DFT results

Within r2SCANh, LuAg16B15Se32 in I-4 is found to have a total spin moment of 0.00 μB per formula unit.

RbFeSeS in Immm was studied in r2SCAN+rVV10, where its magnetic moment per formula unit equals 0.00 μB.

AgAuF8 in C2/c was studied in PBE, where its magnetic moment equals 0.00 μB/formula unit.

Within r2SCAN, La4ThO5Te3 in P4/nmm is found to have a total magnetic moment of 0.00 μB per formula unit.

Within r2SCAN, CsCl-type MnNi is found to have a total magnetic moment per formula unit of 4.8 μB.

Within r2SCAN, LiMnSi2B12 in Pnma is found to have a total magnetic moment per formula unit of 4.04 μB.

Within r2SCAN+U+rVV10, WSeF2 in Cmme is found to have a total spin moment of 0.00 μB/formula unit.

Hg2SiTe4 in I4_1/a was studied in PBE, where its net magnetic moment equals 0.00 μB/formula unit.

CoAu4Cu3 intermetallic in Pmmm was studied in r2SCAN (remark: another spin order may be lower), where its total spin moment equals 2.09 μB/formula unit.

Within PBEsol, CoRhAl in P3m1 (remark: another spin order may be lower) is found to have a total magnetic moment of 1.04 μB per formula unit.

Mo5Si2 in I41/amd was studied in r2SCAN, where its total spin moment equals 0.00 μB per formula unit.

the magnesium osmium sulfide Mg17OsS18 in P4/mmm was studied in r2SCAN+rVV10, where its total magnetic moment per formula unit equals 0.00 μB.

Within r2SCAN+rVV10, the lithium tantalum iodide LiTaI6 in R-3 is found to have a net moment of 0.00 μB/formula unit.

Within r2SCAN+U, Y3Fe2B3O12 in Ia-3d is found to have a net magnetic moment of 0.00 μB/formula unit.

orthorhombic lithium thioindate was studied in PBE0, where its total spin moment equals 0.00 μB per formula unit.

Within HSE06, Na8Tl7Ni8(BF4)F44 in P1 (remark: the magnetic order is undecided) is found to have a total spin moment of 0.00 μB per formula unit.

La2S3 in I-42d was studied in r2SCAN, where its total spin moment equals 0.00 μB/formula unit.

Within HSE06, Hf4Mn2Fe3Co3 intermetallic in C2/m (remark: another spin order may be lower) is found to have a magnetic moment of 14.50 μB per formula unit.

Within r2SCAN+U+rVV10, CrCl2F in Immm is found to have a magnetic moment of 0.00 μB/formula unit.

Within LDA (VWN), MnFePtNi intermetallic in R3m (remark: not the ground state) is found to have a total magnetization per formula unit of 6.36 μB.

the zinc indium chromium sulfide Zn2InCrS5 in I4_122 was studied in r2SCAN+rVV10, where its magnetic moment equals 0.00 μB/formula unit.

Within r2SCAN+U, alpha-vanadyl sulfate (remark: the magnetic order is undecided) is found to have a magnetic moment of 1.00 μB per formula unit.

RbHfF5 in Cmce was studied in r2SCAN, where its total magnetization per formula unit equals 0.00 μB.

Within PW91, the niobium tungsten chromium nitride NbW3CrN5 in P3m1 (remark: another spin order may be lower) is found to have a net magnetic moment of 0.50 μB/formula unit.

the indium zirconium titanium nitride InZr2TiN5 in Cmcm was studied in r2SCAN, where its magnetic moment equals 0.00 μB/formula unit.

Within r2SCAN+rVV10, Ni2Mn2Th5N9 in Immm is found to have a magnetic moment per formula unit of 0.00 μB.

ScOBr in Pmmn was studied in r2SCAN, where its total magnetic moment equals 0.00 μB/formula unit.

Within PBEsol, MoO2 (molybdenum dioxide) in Fm-3m is found to have a total spin moment per formula unit of 2.00 μB.

Be3Al4As4Te3 in P63 was studied in HSE06, where its magnetic moment per formula unit equals 0.00 μB.

TiAl3-type VPd3 was studied in HSE06 (remark: other calculations of this phase find no net moment), where its magnetic moment equals 1.18 μB/formula unit.

Within LDA, FeGa in Pm-3m is found to have a net moment of 0.64 μB/formula unit.

Within r2SCAN, CsCdClF2 in P4/mmm is found to have a magnetic moment per formula unit of 0.00 μB.